Computed values

WCeBa2O6 in R-3; r2SCAN+U; net magnetization: 0.20 μ_B/atom
GaHgLa in P63/mmc; PBEsol; crystallographic density Dx: 9.29 g/cc; DOS at the Fermi level: 0.87 per eV per atom
Sr4Te3O in Pm-3m; PBEsol; enthalpy of formation: -1.65 eV/atom
Sn2SeS in Pmc21; r2SCAN+rVV10; theoretical energy band gap: 0.74 eV
Mn4B3C in Pm; PBE; crystallographic density Dx: 6.71 g/cc; energy relative to competing phases: 119 meV atom⁻¹; cohesive energy (E_coh): 5.55 eV/atom; DOS at the Fermi level: 0.38 per eV per atom
GaInSSe in R3m, freestanding sheet, layer count 3; LDA; energy of cleavage: 0.19 J/m^2
PbCdF4 in P4/mmm; GLLB-SC (remark: doubtful); direction-averaged hole mass mh (harmonic mean): 3.062 m_0
altaite (lead(II) telluride), (001) biaxial strain, ε = +0.75%; PBEsol; theoretical smallest direct gap: 0.677 eV [measured: unstrained PbTe (rocksalt, Fm-3m): smallest direct gap = 0.32 eV (300 K)]
Li2SiO3 (dilithium metasilicate) in C2/m; HSE06; theoretical energy band gap: 8.91 eV
InTeI in P21/c; r²SCAN; electron DOS mass: 1.00 m_0; smallest principal value of the conduction-band effective mass tensor: 0.40 m_0; heaviest principal electron mass: 2.74 m_0; energy separation to the next conduction band at the CBM: 0.09 eV; hole DOS mass: 1.72 m_0; smallest principal effective mass of holes: 0.72 m_0
BiBaLi in P63/mmc, at the lattice parameters of LiBaSb; GW (G0W0@PBE); theoretical smallest direct gap: 1.010 eV
lime (calcia), at 4 gigapascals; LDA; K0: 147 GPa [measured: CaO (halite, Fm-3m) at ambient pressure: bulk modulus = 111 GPa (static compression)]